Computed values

formula  symmetry  case  functional  remark  result  observed
PtPS  Pbcn, #60  -  rev-vdW-DF2  -  density 7.62 g/cc; energy relative to the most stable decomposition products 36 meV per atom  -
Al$_2$AsSe$_5$  P2$_1$/c, #14  no spin  r2SCAN+rVV10  -  density 3.90 g/cc; cohesive energy of the solid 3.55 eV/atom  -
amorphous Sn67Zn26W7 oxide  -  -  r2SCAN+rVV10  a learned potential made the glass  density 6.36 g/cc  -
Pd$_3$NbGe$_2$  P6$_3$/mmc, #194  -  r2SCAN meta-GGA  -  density 9.951 g/cc; mean nearest-neighbor separation 2.594 Å; unit-cell parameter a 4.273 Å; cell parameter along the c axis 11.76 Å; mean first-shell distance at the Pd site 2.815 Å  -
amorphous Nb$_2$O$_5$–HfO$_2$–TeO$_2$ (42.9 mol% Nb$_2$O$_5$, 47.1 mol% HfO$_2$, 10 mol% TeO$_2$)  -  -  r2SCAN+rVV10  a learned potential made the glass  density 5.91 g/cc  -
SrZr2O5  Pna21  -  r2SCAN meta-GGA  -  density 5.84 g/cc; energy relative to the most stable decomposition products 203 meV per atom; cohesive energy of the solid 6.87 eV/atom  -
Ti$_2$ZrO$_3$  P-62m, #189  -  r2SCAN+U  -  density 5.71 g/cc; DOS at the Fermi level 0.031 per eV per atom  -
Be$_4$TaHf$_3$Ge$_4$  P-3m1, #164  -  r2SCAN meta-GGA  -  density 10.09 g/cc; energy relative to the most stable decomposition products 68 meV per atom; cohesive energy of the solid 5.26 eV/atom; DOS at the Fermi level 0.23 per eV per atom  -
WVC$_2$  P6$_3$/mmc, #194  no spin  r2SCAN meta-GGA  -  density 11.17 g/cc; cohesive energy of the solid 7.19 eV/atom; DOS at the Fermi level 0.743 per eV per atom  -
Ga$_5$Mn$_2$Ti  I4/mmm, #139  -  r2SCAN meta-GGA  -  density 7.24 g/cc; energy relative to the most stable decomposition products 10 meV per atom; cohesive energy of the solid 3.47 eV/atom; DOS at the Fermi level 0.31 per eV per atom  -
amorphous Co$_{71}$Mo$_6$B$_5$P$_{18}$ (at.%)  -  -  r2SCAN meta-GGA  a learned potential made the glass  density 8.16 g/cc  -
AlFe$_2$  P-3m1, #164  -  r2SCAN meta-GGA  -  density 6.23 g/cc; energy relative to the most stable decomposition products -23 meV per atom; cohesive energy of the solid 4.53 eV/atom; DOS at the Fermi level 0.37 per eV per atom  -
Ti$_9$C$_6$Sb$_2$  C2/m, #12  -  r2SCAN meta-GGA  -  density 5.36 g/cc; cohesive energy of the solid 6.36 eV/atom; DOS at the Fermi level 0.428 per eV per atom  -
Sr5Pd  Pmma  -  r2SCAN meta-GGA  -  density 3.33 g/cc  -
pyrochlore holmium titanate  -  -  r2SCAN+U  -  density 7.01 g/cc; energy relative to the most stable decomposition products 6 meV per atom  density 6940 kg/m³
YBeSiN3  Cc  -  r2SCAN meta-GGA  -  density 4.08 g/cc; energy relative to the most stable decomposition products 85 meV per atom; cohesive energy of the solid 5.99 eV/atom  -
Hf$_5$Sc$_3$YGe$_8$Se$_{24}$  Cm, #8  -  r2SCAN+D4  -  density 5.82 g/cc; energy relative to the most stable decomposition products 40 meV per atom; DOS at the Fermi level 0.16 per eV per atom  -
ilmenite-type sodium niobate  -  -  r2SCAN meta-GGA  -  density 4.25 g/cc; energy relative to the most stable decomposition products -49 meV per atom; cohesive energy of the solid 5.95 eV/atom  NaNbO3 (lueshite, Pbcm): density 4.44 g/cm³
amorphous Co$_{56}$Hf$_{12}$B$_{22}$P$_{10}$ (at.%)  -  -  r2SCAN meta-GGA  a learned potential made the glass  density 9.245 g/cc; energy of formation ΔE$_f$ -0.254 eV/atom  -
GaInSrF$_6$  P312, #149  -  r2SCAN meta-GGA  elastically unstable  density 3.91 g/cc  -
Ru3O4  P2/m  -  r2SCAN meta-GGA  -  density 7.94 g/cc; energy relative to the most stable decomposition products 74 meV per atom; DOS at the Fermi level 0.49 per eV per atom  -
Bi$_3$Ga$_3$La$_{10}$  P-62m, #189  -  r2SCAN meta-GGA  -  density 6.94 g/cc  -
cubic perovskite BaRuO3  Pm-3m  -  r2SCAN meta-GGA  -  density 7.35 g/cc; energy relative to the most stable decomposition products 31 meV per atom; cohesive energy of the solid 5.39 eV/atom; DOS at the Fermi level 0.25 per eV per atom  -
Hf$_5$B$_6$  Cmmm, #65  -  r2SCAN meta-GGA  -  density 11.97 g/cc; energy relative to the most stable decomposition products 14 meV per atom; cohesive energy of the solid 7.16 eV/atom; DOS at the Fermi level 0.31 per eV per atom  -